Simulation summary

[r²SCAN] SrPtIn6 (space group P4/mmm), (100) surface, ending in half a plane of In over SrPtIn2: γ_surf = 0.8 J m⁻²
[r²SCAN] TbCoSi3 (space group I4mm), (100) surface, no spin: γ_surf = 1.4 J m⁻²
[r2SCAN+rVV10] monoclinic NaBeAlTe3 (space group #15), (110) surface plane: γ_surf = 0.4 J m⁻²
[r²SCAN] Y4PdZn (space group F-43m), (221) surface: γ_surf = 1.2 J m⁻²
[r2SCAN+rVV10] rhombohedral Sb8S3 (space group #166), (0001) surface plane: γ_surf = 0.2 J m⁻²
[r²SCAN] Nb3WOs (space group R-3m), (10-10) surface: γ_surf = 3.1 J m⁻²
[r²SCAN] rhombohedral Nb3V2Mn7 (space group #160), (10-14) surface plane: γ_surf = 2.5 J m⁻²
[r2SCAN+rVV10] orthorhombic Ba2MgP2 (space group #36), (001) surface plane (remark: may be polar): γ_surf = 0.8 J m⁻²
[GGA-PBEsol] PdAuIn (space group R-3m), (11-20) surface, 6.6 Å film: γ_surf = 0.9 J m⁻²
[GGA-PBEsol] Heusler HfNi2Sn, (110) surface plane, 8.8 Å slab: γ_surf = 1.7 J m⁻²
[r²SCAN] tetragonal Li3Be2As2Cl (space group #139), (001) surface plane: γ_surf = 0.2 J m⁻²
[r²SCAN] monoclinic HfTeO5 (space group #15), (11-2) surface plane: γ_surf = 1.0 J m⁻²
[r²SCAN] triclinic Cd8Al8Sb8Te7Se (space group #1), (13-4) surface plane: γ_surf = 0.4 J m⁻²
[LDA] cubic RuPtZnAl (space group #216), (110) surface plane, 17.0 Å slab (remark: doubtful: it includes the strain energy of another functional's geometry): γ_surf = 2.3 J m⁻²
[r2SCAN+U+rVV10] monoclinic Sr4CuO2(O2)3 (space group #9), (111) surface plane: γ_surf = 0.8 J m⁻²
[r²SCAN] cubic PdAu7 (space group #225), (211) surface plane: γ_surf = 1.1 J m⁻²
[HSEsol] monoclinic CaMnF6 (space group #12), (010) surface plane, 8.6 Å slab (remark: doubtful: it includes the strain energy of another functional's geometry): γ_surf = 0.6 J m⁻²
[r2SCAN+rVV10] rhombohedral Hg4In5Se (space group #166), (10-2) surface plane: γ_surf = 0.5 J m⁻²
[r2SCAN+rVV10] orthorhombic BeBrF (space group #57), (010) surface plane: γ_surf = 0.1 J m⁻²
[r²SCAN] orthorhombic CeOs2B2 (space group #70), (001) surface plane, outermost layer Os, subsurface CeB2: γ_surf = 2.4 J m⁻²
[r2SCAN+rVV10] cubic palladium diarsenide (space group #205), (100) surface plane: γ_surf = 1.1 J m⁻²
[r²SCAN] tetragonal Pr2InH2 (space group #139), (105) surface plane: γ_surf = 1.1 J m⁻²
[SOGGA] rhombohedral Ca2LaBiO6 (space group #148), (11-20) surface plane, 12.0 Å slab (remark: doubtful: it includes the strain energy of another functional's geometry): γ_surf = 0.9 J m⁻²
[r2SCAN+rVV10] orthorhombic La4Se3S (space group #65), (201) surface plane, outermost layer La, subsurface La2Se3S: γ_surf = 0.8 J m⁻²
[r²SCAN] LiNbN2 (space group R-3m), (0001) surface: γ_surf = 0.8 J m⁻²
[SG4] orthorhombic antiperovskite Ba3SiO, (001) surface plane, 14.8 Å slab (remark: doubtful: it includes the strain energy of another functional's geometry): γ_surf = 0.5 J m⁻²
[r²SCAN] hexagonal Ba3Rh(CN)3 (space group #176), (10-10) surface plane: γ_surf = 0.5 J m⁻²
[r²SCAN] tetragonal LaRh2P2 (space group #139), (100) surface plane, 4.1 Å slab: γ_surf = 1.5 J m⁻²
[r2SCAN+SOC] orthorhombic SrAgAl2Si (space group #44), (010) surface plane, 4.4 Å slab: γ_surf = 0.9 J m⁻²
[r²SCAN] orthorhombic Ti2VAl (space group #63), (001) surface plane: γ_surf = 2.1 J m⁻²
[r2SCAN+rVV10] orthorhombic AgInSeS (space group #24), (011) surface plane: γ_surf = 0.5 J m⁻²
[r2SCAN+rVV10] rhombohedral PtGe2S2 (space group #148), (24-61) surface plane: γ_surf = 1.0 J m⁻²